DFT-r2SCAN predicts that orthorhombic Sr2Pt3Al9 in Cmcm, No. 63 has a field gradient Vzz (Sr) of -0.38 ×10²¹ V/m², a quadrupole coupling size (Sr) of 2.82 MHz and a highest NQR line (Sr) of 0.467 MHz.
r2SCAN+U predicts that monoclinic vanadium(IV) oxide in C2/c, No. 15 (calculated at 300 K) has a median free path (heat carriers) of 40 nm, a median speed (heat carriers) of 3.5 km/s and a median lifetime (heat carriers) of 10 ps.
DFT-r2SCAN predicts that tetragonal ScIrPtIn in I-4m2, No. 119 has a formation energy of -0.88 eV/atom.
DFT-r2SCAN gives Mg6CuIn2 in P-62m an electrons per atom (filled shells, Cu 3d) of 9.9, a band centre from the Fermi level (filled shells, Cu 3d) of -3.37 eV, an electrons per atom (filled shells, In 5s) of 1.6, a band centre from the Fermi level (filled shells, In 5s) of -5.63 eV, an electrons per atom (filled shells, In 5p) of 3.4 and a band centre from the Fermi level (filled shells, In 5p) of -2.56 eV.